Calculated properties

## calcium magnesium silicide (Pnma), hole-type charge carriers
r²SCAN with spin–orbit coupling results
remark: The undoped crystal's own electrons and holes change the coefficient by 10 μV/K or more up to 10¹⁸ per cm³ at 300 K, up to 10¹⁹ at 600 K and up to 10²⁰ at 900 K, and the second set's often at heavier doping and lower temperature too. Those values, of which some even have their sign reversed, hang on the gap, and on giving electrons and holes the same relaxation time. r2SCAN usually makes a gap too narrow. HSE06 gives these bands a gap of 0.29 eV
peak τ-scaled power factor σS²/τ at 300 K: 5.3 ×10¹⁰ W/(m K² s)
peak τ-scaled power factor σS²/τ at 600 K: 19 ×10¹⁰ W/(m K² s)
peak τ-scaled power factor σS²/τ at 900 K: 35 ×10¹⁰ W/(m K² s)